Simulation summary

Calculations on monoclinic PmK3Cl6 in #14 with r2SCAN+rVV10 yield a unit cell volume (20 atoms) of 616.0 Å³.